Simulation summary

At the PBEsol+DMFT level, VNi3Se4 (space group P-43m) shows a computed bandgap of 0.00 eV.

At the r2SCAN+rVV10 level, triclinic C6H12Cl2HgN4O3 (space group P-1) shows a computed bandgap of 3.31 eV.